Computed values

r²SCAN run on AgBaB9O15 [R3c] finished: electron mass (in the ab plane) = 0.89 m_e, electron mass (along c) = 0.91 m_e
r²SCAN run on AgLiO2 [P42/mmc] finished: electron mass (in the ab plane) = 0.76 m_e, electron mass (along c) = 0.58 m_e